RbAgFeCl5 [C2/c]
functional: r2SCAN+U+rVV10
energy above the ground-state hull: 36 meV/atom
ρ: 3.12 g/cm3

CsFePO4·6H2O [Imm2, No. 44]
functional: r2SCAN+U
energy above the ground-state hull: 0.0 meV/atom
ρ: 2.56 g/cm3